crystal, space group, system, method, remark, result
tetragonal In2AsP, #122, -, r2SCAN + spin-orbit coupling, "The undoped crystal's own electrons and holes change the coefficient by 10 μV/K or more up to 10¹⁸ per cm³ at 600 K and up to 10¹⁹ at 900 K, and the second set's often at heavier doping and lower temperature too. Those values hang on the gap, and on giving electrons and holes the same relaxation time. r2SCAN usually makes a gap too narrow. HSE06 gives these bands a gap of 0.88 eV", "S (undoped, τ ∝ 1/DOS, 300 K) -890 μV/K; S (undoped, τ ∝ 1/DOS, 600 K) -422 μV/K; S (undoped, τ ∝ 1/DOS, 900 K) -266 μV/K"
Eu3Cu2Zn2P4, P-3m1, -, r²SCAN, -, average QTAIM charge of Eu 1.38 e; average QTAIM charge of Cu -0.10 e; average QTAIM charge of Zn 0.61 e; average QTAIM charge of P -1.29 e
cubic La3FeBi, #221, -, r2SCAN+rVV10, -, density of states at the Fermi level with spin-orbit coupling 0.73 per eV per atom
tetragonal Ti2NiIr2AuAl2, #115, -, r²SCAN, -, bulk modulus 199 GPa
KRh2As2, I4/mmm, -, r²SCAN, -, superconducting critical temperature Tc at μ* = 0.10 0.00 K; superconducting critical temperature Tc at μ* = 0.16 0.00 K
monoclinic C10H17NO6, #4, -, r2SCAN+rVV10, -, atomic volume 7.9 Å^3/atom
(103) tetragonal Nb3Cu surface, #129, -, r²SCAN, -, surface energy per unit area 2.33 J/m²
cubic Fr2NaGaCl6, #225, -, r2SCAN+rVV10, -, DOS effective mass md* of the conduction band 0.48 mₑ; effective density of states for electrons at T = 300 K 8.2e+18 cm⁻³; energy of the next conduction band above the lowest one 3.21 eV; hole effective mass 2.7 mₑ; hole DOS mass mdh 9.7 mₑ; effective DOS Nv (T = 300 K) 7.6e+20 cm⁻³
cubic perovskite potassium metaniobate, -, -, rSCAN, -, calculated bandgap 1.94 eV
tetragonal Sc3Pd12In, #123, -, r²SCAN, -, Sc 3d partial density of states at the Fermi level per eV per Sc atom 0.37; Pd 4d partial density of states at the Fermi level per eV per Pd atom 0.54; In 5s partial density of states at the Fermi level per eV per In atom 0.14; In 5p partial density of states at the Fermi level per eV per In atom 0.20
orthorhombic V5Cr, #65, -, r²SCAN, -, ε1 at 633 nm 2.7; ε2 at 633 nm 25
tetragonal TiPt2Ni, #123, -, WC, -, calculated bandgap 0.00 eV
orthorhombic BaIrO3 (barium iridium trioxide), #63, -, r²SCAN, -, DOS at the Fermi level 0.31 per eV per atom
CeAg2Br8, C2/m, -, r2SCAN+rVV10 shifted to the HSE06 gap, -, static refractive index n(0) 2.10; clamped-ion dielectric permittivity ε(∞) 4.40; index of refraction at 589 nm 2.41; birefringence in the long-wavelength limit 0.366; refractive-index anisotropy at 589 nm 0.628; optical absorption edge at 1 μm⁻¹ (direct transitions only) 2.18 eV
trigonal Cu2AlCrO4, #164, temperature: 600 K, r2SCAN+U, -, grain-interior phonon thermal conductivity parallel to a at 100 nm grain size 13 W m⁻¹ K⁻¹; κL ∥ b (within one 100 nm grain) 13 W m⁻¹ K⁻¹; intragranular κ_lat along the c axis (grain size 100 nm) 14 W m⁻¹ K⁻¹
trigonal CsK3Na2Sb2, #156, -, r2SCAN+rVV10, -, E_above_hull 25 meV per atom; E_coh 1.99 eV/atom; crystal density 2.87 g/cm^3; formation energy E_f calculated with spin–orbit coupling (SOC) -0.568 eV/atom
La3CoGe, P21/m, -, r²SCAN, -, average QTAIM charge of La 0.98 e; average QTAIM charge of Co -1.26 e; average QTAIM charge of Ge -1.69 e
monoclinic CsKSnSeS2, #12, 119Sn Mössbauer spectrum, r2SCAN+rVV10, -, "δIS (Sn, rel. to CaSnO3 or SnO2) 1.36 mm/s; nuclear quadrupole splitting of Sn 1.28 mm/s; electric field gradient (EFG) Vzz at tin nuclei -13.6 ×10²¹ V/m²; ηQ(Sn) 0.95"
trigonal CaScNi2Ge2, #164, -, r²SCAN, -, DOS at the Fermi level 0.51 per eV per atom
orthorhombic NaCuTiS3, #62, -, r2SCAN + spin-orbit coupling, "The undoped crystal's own electrons and holes change the coefficient by 10 μV/K or more up to 10¹⁸ per cm³ at 300 K, up to 10²⁰ at 600 K and up to 10²⁰ at 900 K, and the second set's often at heavier doping and lower temperature too. Those values hang on the gap, and on giving electrons and holes the same relaxation time. r2SCAN usually makes a gap too narrow. HSE06 gives these bands a gap of 0.96 eV", Seebeck coefficient at zero doping and T = 300 K 90 μV/K; Seebeck coefficient at zero doping and T = 600 K 49 μV/K; Seebeck coefficient at zero doping and T = 900 K 32 μV/K
monoclinic Cs2K2Cd4AsP3, #8, -, PET-MAD-S 1.6 (machine-learned potential), -, polycrystalline transverse sound velocity 2.214 km/s; θD from the mean sound velocity 233.1 K
Fe2Pd6Al, Fmmm, -, r²SCAN, -, DOS at the Fermi level 0.47 per eV per atom
rhombohedral Sr2As, #166, -, r2SCAN+rVV10, the magnetic order is undecided, magnetic moment per atom 0.27 μB/atom
SnSi5, Imm2, -, PET-OMAD-S (machine-learned potential), -, "lowest Γ-point phonon frequency excluding acoustic modes (imaginary reported as negative) 80.90 cm⁻¹; directionally averaged lattice thermal conductivity κL at 300 K 29.16 W m⁻¹ K⁻¹; isotopically pure lattice thermal conductivity κ_pure at 300 K, averaged over x, y and z 31.01 W m⁻¹ K⁻¹"
rhombohedral SrCaTeSe, #160, "substitutional Li on the Ca site (LiCa), at the chemical potential limit most favorable to the defect", r2SCAN+rVV10 with HSE06 band edges, further charges may be stable, formation energy at the VBM for charge state 0 1.00 eV; formation energy at the VBM for charge state -1 1.32 eV
orthorhombic GdNi5Si3, #62, -, r²SCAN, -, Gd 5d partial density of states at the Fermi level per eV per Gd atom 0.55; Gd 4f partial density of states at the Fermi level per eV per Gd atom 0.023; Ni 3d partial density of states at the Fermi level per eV per Ni atom 0.46; Si 3p partial density of states at the Fermi level per eV per Si atom 0.30
"TiSi/Si (001) stack, with Er segregated at the interface", -, -, r²SCAN, -, γ_int 1.22 J/m²
(20-1) monoclinic Sc5SiTe5 surface, #12, "Sc3SiTe2-terminated, with Sc beneath and, on the other side, Sc-terminated, with 3 Te beneath", r2SCAN+rVV10, -, mean specific surface energy 0.66 J/m²; mean direction-averaged surface stress (tensile positive) 1.1 N/m
monoclinic C14H18, #14, -, r2SCAN+rVV10, -, effective mass mn* for electrons 16° away from the a axis 1.1 mₑ; electron effective mass me* along the b direction 2.0 mₑ; electron effective mass at 16° from the normal to the ab plane 2.3 mₑ
monoclinic Si3CSe8, #5, -, DD-PBE0, -, calculated bandgap 2.70 eV
orthorhombic Ca3In2P4, #58, -, HSE06 + spin-orbit coupling, -, Seebeck coefficient at zero doping and T = 900 K -144 μV/K
tetragonal IrOCl3, #136, -, r2SCAN+rVV10, -, electric field gradient (EFG) Vzz at oxygen nuclei 5.71 ×10²¹ V/m²; ηQ(O) 0.01; modulus of the oxygen nuclear quadrupole coupling e²Qq/h 3.54 MHz; highest ν_NQR(O) 1.06 MHz